Ba4 Ir1 Li1 O12 W2 (No. 123) by r2SCAN+U → bulk modulus 140 GPa